DFT results

According to r2SCAN + spin-orbit coupling, free carriers (electrons) in H-BLaO3 has a Seebeck coefficient at 900 K (doping 1e+18 per cm³) of -792 μV/K, a Seebeck coefficient at 900 K (doping 1e+19 per cm³) of -594 μV/K, a Seebeck coefficient at 900 K (doping 1e+20 per cm³) of -396 μV/K and a Seebeck coefficient at 900 K (doping 1e+21 per cm³) of -201 μV/K.
According to HSE06 + spin-orbit coupling, free carriers (electrons) in mercury zinc selenide HgZnSe2 (#115) has a Seebeck coefficient at 900 K (doping 1e+18 per cm³) of -320 μV/K and a Seebeck coefficient at 900 K (doping 1e+19 per cm³) of -149 μV/K.